First-principles data

## RbBiVI6 [P312, trigonal]
r2SCAN+U+rVV10 results
V–I nearest-neighbor distance: 2.88 angstrom
Bi–I nearest-neighbor distance: 3.08 angstrom
Rb–I nearest-neighbor distance: 3.57 angstrom

## ordered V3In0.25Al0.75 [Pmmm, orthorhombic]
r2SCAN results
V–V nearest-neighbor distance: 2.36 angstrom
V–Al nearest-neighbor distance: 2.68 angstrom
V–In nearest-neighbor distance: 2.76 angstrom

## Ag2ReCl7 [C2/c, monoclinic]
r2SCAN+rVV10 results
Re–Cl nearest-neighbor distance: 2.27 angstrom
Ag–Cl nearest-neighbor distance: 2.44 angstrom

## Y2TiIr4Ga3 [P-4m2, tetragonal]
r2SCAN results
Ir–Ga nearest-neighbor distance: 2.47 angstrom
Ti–Ir nearest-neighbor distance: 2.54 angstrom
Y–Ga nearest-neighbor distance: 3.11 angstrom

## AgGeSbO5 [C2/c, monoclinic]
r2SCAN results
Ge–O nearest-neighbor distance: 1.76 angstrom
Sb–O nearest-neighbor distance: 1.95 angstrom
Ag–O nearest-neighbor distance: 2.35 angstrom

## RbK2InI4 [P2/m, monoclinic]
r2SCAN+rVV10 results
K–I nearest-neighbor distance: 3.47 angstrom
In–I nearest-neighbor distance: 3.52 angstrom
Rb–I nearest-neighbor distance: 3.59 angstrom

## YCuMg30O32 [P4/mmm]
r2SCAN results
Mg–O nearest-neighbor distance: 2.01 angstrom
Y–O nearest-neighbor distance: 2.19 angstrom
Cu–O nearest-neighbor distance: 2.23 angstrom

## NiRh4Pt5 [Pmmm, orthorhombic]
r2SCAN results
Pt–Pt nearest-neighbor distance: 2.62 angstrom
Ni–Rh nearest-neighbor distance: 2.67 angstrom
Rh–Pt nearest-neighbor distance: 2.72 angstrom

## Sr4Ca4Co7FeO24 [Cm, monoclinic]
r2SCAN+U results
Co–O nearest-neighbor distance: 1.78 angstrom
Fe–O nearest-neighbor distance: 1.85 angstrom
Ca–O nearest-neighbor distance: 2.43 angstrom
Sr–O nearest-neighbor distance: 2.44 angstrom

## C8H24Cl2S2Sb2Sn [P21/c, monoclinic]
r2SCAN+rVV10 results
C–H nearest-neighbor distance: 1.09 angstrom
C–Sb nearest-neighbor distance: 2.11 angstrom
Sn–C nearest-neighbor distance: 2.14 angstrom
Sb–S nearest-neighbor distance: 2.32 angstrom
Sn–Cl nearest-neighbor distance: 2.63 angstrom

## Na4La3CeSe8 [R-3m, rhombohedral]
r2SCAN+rVV10 results
Ce–Se nearest-neighbor distance: 2.99 angstrom
La–Se nearest-neighbor distance: 3.01 angstrom
Na–Se nearest-neighbor distance: 3.06 angstrom

## Sc2BiP [R-3m, rhombohedral]
r2SCAN results
Sc–P nearest-neighbor distance: 2.68 angstrom
Sc–Bi nearest-neighbor distance: 2.99 angstrom

## Cr4OF11 [P1, triclinic]
r2SCAN+U results
Cr–O nearest-neighbor distance: 1.79 angstrom
Cr–F nearest-neighbor distance: 1.90 angstrom

## Sc3MgCu2 [P4/mmm, tetragonal]
r2SCAN results
Sc–Cu nearest-neighbor distance: 2.76 angstrom
Sc–Mg nearest-neighbor distance: 3.23 angstrom

## K2Ag2ZrSe4 [C222, orthorhombic]
r2SCAN+rVV10 results
Zr–Se nearest-neighbor distance: 2.55 angstrom
Ag–Se nearest-neighbor distance: 2.66 angstrom
K–Se nearest-neighbor distance: 3.51 angstrom

## Ba2Sr2Zn [I4/mmm]
r2SCAN results
Ba–Zn nearest-neighbor distance: 3.52 angstrom
Sr–Sr nearest-neighbor distance: 4.19 angstrom

## BaPdInSn2 [I4mm]
r2SCAN results
Pd–In nearest-neighbor distance: 2.68 angstrom
Pd–Sn nearest-neighbor distance: 2.70 angstrom
Ba–In nearest-neighbor distance: 3.61 angstrom

## Ir2InB [Imm2, orthorhombic]
r2SCAN results
Ir–B nearest-neighbor distance: 2.15 angstrom
Ir–In nearest-neighbor distance: 2.80 angstrom

## Ba2ThP2N6 [R-3m, rhombohedral]
r2SCAN results
P–N nearest-neighbor distance: 1.58 angstrom
Th–N nearest-neighbor distance: 2.40 angstrom
Ba–N nearest-neighbor distance: 3.02 angstrom

## ZrCoRhAl [F-43m, cubic]
r2SCAN results
Co–Al nearest-neighbor distance: 2.69 angstrom
Zr–Co nearest-neighbor distance: 2.69 angstrom
Zr–Rh nearest-neighbor distance: 2.69 angstrom

## Ga2Si2O7 [P21/c]
r2SCAN results
Si–O nearest-neighbor distance: 1.60 angstrom
Ga–O nearest-neighbor distance: 1.81 angstrom

## olivine-type Mn2GeTe4
r2SCAN+rVV10 results
Ge–Te nearest-neighbor distance: 2.59 angstrom
Mn–Te nearest-neighbor distance: 2.80 angstrom

## Ba2La2O5 [Pnma, orthorhombic]
r2SCAN results
La–O nearest-neighbor distance: 2.25 angstrom
Ba–O nearest-neighbor distance: 2.64 angstrom

## K5LiBr6 [C2/m, monoclinic]
r2SCAN+rVV10 results
Li–Br nearest-neighbor distance: 2.94 angstrom
K–Br nearest-neighbor distance: 3.19 angstrom